Calculated properties

compound  space group  method  remark  result
tetragonal GaMn₂Ti₅  I4/mmm  r2SCAN  -  unit cell volume 239.5 Å³; number of formula units Z 2
triclinic In₂CdSe₃S  P1  r2SCAN  -  unit cell volume 200.2 Å³; number of formula units Z 1
ZrPdAl  P63/mmc  r2SCAN+rVV10  -  unit cell volume (Z = 2) 105.2 Å³
orthorhombic Y₅AsSe₄  Immm  r2SCAN  -  unit cell volume 480.8 Å³; number of atoms in the cell 20
orthorhombic WDyO₄  Cmmm  PET-OMat-S (machine-learned potential)  -  unit cell volume 162.9 Å³; number of atoms in the cell 12
monoclinic Ir₂Co₃Si₅  C2/m  r2SCAN  -  unit cell volume (Z = 2) 238.4 Å³
monoclinic Al₃GaPAs₃  Cm  r2SCAN+D3(BJ)  -  unit cell volume 351.0 Å³; number of atoms in the cell 16
cubic SnAu₆Sb  Fm3̄m  PBEsol  -  unit cell volume 598.9 Å³; number of formula units Z 4
orthorhombic Bi₃Ru  Pnma  r2SCAN+rVV10  -  unit cell volume 437.0 Å³; number of formula units Z 4
hexagonal Ni₃Pt  P6₃/mmc  PET-OMat-S (machine-learned potential)  -  unit cell volume (8 atoms) 97.01 Å³; volume per atom 12.13 Å³
YNiGa2  R-3m  PET-OMat-S (machine-learned potential)  -  unit cell volume (hexagonal axes, Z = 3) 219.7 Å³
tetragonal NiPdIrTa  I4̄m2  optB86b-vdW  -  unit cell volume (8 atoms) 114.2 Å³; volume per atom 14.27 Å³
Na4Au2PSb  Amm2  TPSS  -  unit cell volume (16 atoms) 386.0 Å³
triclinic Mg₄Se₃S₅  P1  r2SCAN  -  unit cell volume 264.9 Å³; number of atoms in the cell 12
cubic Mn₇TlO₁₂  Im3̄  PBE+U  -  unit cell volume 430.0 Å³; number of atoms in the cell 40
tetragonal iron monoselenide  -  vdW-DF2  -  unit cell volume 89.52 Å³; number of atoms in the cell 4
tetragonal Bi₂S₂Te  I4/mmm  HSE06  -  unit cell volume 273.4 Å³; number of formula units Z 2
monoclinic ZnAg₂Ti₂F₁₄  C2/m  r2SCAN  -  unit cell volume (38 atoms) 499.3 Å³; volume per atom 13.14 Å³
tetragonal AlGaTi  I4₁/amd  r2SCAN+SOC  -  unit cell volume 373.8 Å³; number of atoms in the cell 24
monoclinic Zn₂Si₂AsP₃  C2  HSE06  -  unit cell volume 315.0 Å³; number of atoms in the cell 16
rhombohedral TiY₃Tl₃S₈  R3̄m  r2SCAN+rVV10  -  unit cell volume (hexagonal axes, 45 atoms) 1170 Å³
PtPoO4  P21/m  r2SCAN+rVV10  -  unit cell volume (Z = 2) 174.0 Å³
SrMgIrGa  R3m  PBEsol  -  unit cell volume (hexagonal axes) 277.1 Å³; number of atoms in the cell 12
trigonal Re₄S₂Se₃Te₃  P3m1  rVV10  -  unit cell volume 265.3 Å³; number of formula units Z 1
monoclinic TlLiRbF₅  C2/c  r2SCAN  -  unit cell volume 556.2 Å³; number of atoms in the cell 32
TlSe-type thallium indium selenide  -  r2SCAN  -  unit cell volume 461.8 Å³; number of atoms in the cell 16
trigonal LiRbGeF₆  P312  r2SCAN  -  unit cell volume (Z = 1) 138.6 Å³; volume per atom 15.40 Å³
orthorhombic Pd₂CaSrO₆  Amm2  mBEEF  -  unit cell volume 238.4 Å³; number of formula units Z 2
CdMnTe2  P-3m1  PBE  not the ground state  unit cell volume 107.3 Å³; number of formula units Z 1; volume per atom 26.83 Å³
Sn7Ge2Si7  P3m1  r2SCAN  -  unit cell volume 423.7 Å³; number of formula units Z 1
orthorhombic AuAg₆  Fmmm  EAM (force field)  -  unit cell volume (Z = 4) 475.8 Å³; volume per atom 16.99 Å³
tetragonal Li₆O₂ClBr  P4/mmm  LDA  -  unit cell volume (10 atoms) 111.4 Å³